Computed values

crystal & symmetry & measured & method & result \\
\hline
Ti2CuAs3 & P-4m2 & - & r²SCAN & Ti-site V_zz 1.54 ×10²¹ V/m²; Ti quadrupolar asymmetry parameter η_Q 0.69; magnitude of the Ti quadrupole coupling constant 9.18 MHz; highest nuclear quadrupole resonance frequency of titanium 1.87 MHz; Cu-site V_zz 3.67 ×10²¹ V/m²; Cu quadrupolar asymmetry parameter η_Q 0.00 \\
KHgF3(100) (Pm-3m) with a BaZrO3(100) (Pm-3m) overlayer & - & - & r²SCAN+rVV10 with HSE06 band edges & VBO (BaZrO3 − KHgF3) 0.303 eV; CBO (BaZrO3 − KHgF3) 2.81 eV \\
palmierite-type tribasic barium phosphate & - & refractive index = 1.514 (at 589 nm, least principal value) & r²SCAN & high-frequency dielectric constant 3.11; ionic part of the relative permittivity 10.6; index of refraction 1.76; optical anisotropy Δn 0.006; sub-gap reflectivity R 0.076; α_e 18.9 Å³ per formula unit \\
Pt2Cu2Au3 & P-1 & - & r²SCAN & optical dielectric constant (real part, 633 nm) -8.9; imaginary relative permittivity (2nk) at 633 nm 19 \\